Computed values

Within PBEsol, tetragonal Zr2Si (No. 140) is found to have a cell volume V (12 atoms) of 226.3 Å³ and a volume per atom of 18.86 Å³.
Within r2SCAN, orthorhombic PdNi3Si4 (No. 26) is found to have a conventional cell volume of 202.3 Å³, a number of formula units Z of 2 and a volume per atom of 12.65 Å³.
Within HSE06+D3, orthorhombic CuAuS (No. 67) is found to have a cell volume V (12 atoms) of 208.4 Å³.
L10 NiFe (No. 123) was studied in MACE-MPA-0 (machine-learned potential), where its cell volume V equals 22.77 Å³ and its number of atoms in the cell equals 2.
Within PBE, orthorhombic SrPtTl2 (No. 63) is found to have a conventional cell volume (16 atoms) of 426.2 Å³.
tetragonal MgGaAlSe4 (No. 82) was studied in HSE06, where its unit-cell volume (14 atoms) equals 359.5 Å³.
Within r2SCAN, trigonal CuIr2O6 (No. 150) is found to have a cell volume V of 272.2 Å³ and a number of atoms in the cell of 27.
SrNi2O3 (Cmmm) was studied in r2SCAN, where its unit cell volume equals 153.8 Å³, its number of formula units Z equals 2 and its volume per atom equals 12.82 Å³.
Within r2SCAN, triclinic MnHf3Ti7WO24 (No. 1) is found to have a cell volume V (36 atoms) of 417.6 Å³.
Within PET-MAD-S 1.6 (machine-learned potential), orthorhombic Al2S2Se (No. 71) is found to have a volume of the conventional unit cell of 192.9 Å³ and a number of formula units Z of 2.
rammelsbergite (NiAs2) (No. 58) was studied in PET-OMAD-S (machine-learned potential), where its unit cell volume (Z = 2) equals 96.41 Å³ and its volume per atom equals 16.07 Å³.
Within MS2, cubic YZn4Ag (No. 216) is found to have a unit cell volume (Z = 4) of 402.7 Å³ and a volume per atom of 16.78 Å³.
Within HISS, LaCeTiAlO6 (R3) is found to have a unit-cell volume (hexagonal axes) of 344.9 Å³ and a number of atoms in the cell of 30.
Cd3As2 (I41/acd) was studied in revTPSS, where its conventional cell volume (160 atoms) equals 4080 Å³ and its volume per atom equals 25.50 Å³.
Within HSE06, monoclinic Ga2Si2O7 (No. 12) is found to have a cell volume V of 228.4 Å³ and a number of formula units Z of 2.
hexagonal LaIr3Pt2 (No. 191) was studied in optB88-vdW, where its unit cell volume (6 atoms) equals 111.0 Å³.
Ti2ZnN MAX phase was studied in r2SCAN, where its unit-cell volume equals 104.1 Å³, its number of atoms in the cell equals 8 and its volume per atom equals 13.01 Å³.
Within PET-OMat-S (machine-learned potential), TiTa4 (R-3m) is found to have a conventional cell volume (hexagonal axes) of 270.3 Å³, a number of atoms in the cell of 15 and a volume per atom of 18.02 Å³.
Cs2SrCdBr6 (P-3m1) was studied in r2SCAN, where its volume of the conventional unit cell equals 391.9 Å³ and its number of formula units Z equals 1.
Within optB86b-vdW, rhombohedral Mg2Zn3S4Se (No. 160) is found to have a unit cell volume (hexagonal axes) of 646.8 Å³ and a number of formula units Z of 3.
Within PET-OMat-S (machine-learned potential), Cd3MgS2Se2 (Cmm2) is found to have a volume of the conventional unit cell (16 atoms) of 434.9 Å³.
Within r2SCANh, rhombohedral RbLuO2 (No. 166) is found to have a volume of the unit cell (hexagonal axes) of 194.3 Å³, a number of formula units Z of 3 and a volume per atom of 16.19 Å³.
Within r2SCAN+rVV10, orthorhombic MgAl2Te3Se (No. 39) is found to have a volume of the unit cell (28 atoms) of 849.2 Å³.
V10Ru (C2/m) was studied in PBEsol, where its unit cell volume equals 284.0 Å³, its number of atoms in the cell equals 22 and its volume per atom equals 12.91 Å³.